SrGeN$_{2}$ in P2$_{1}$/c by r²SCAN → electron m* at 8° relative to the a–b plane normal 0.30 mₑ, electron effective mass along a direction 8° from [100] 0.33 mₑ, electron effective mass along the b axis 0.36 mₑ
In$_{5}$IrLa$_{3}$ in P$\bar{6}$2m by r²SCAN → lanthanum electric field gradient (V$_{zz}$) -5.56 ×10²¹ V/m², absolute value of eQV_zz/h at the lanthanum nucleus 27.7 MHz, highest nuclear quadrupole resonance frequency of lanthanum 5.94 MHz